[r2SCAN+rVV10] BeCO₃ (P3₁21, no. 152): unit cell volume = 128.4 Å³, number of atoms in the cell = 15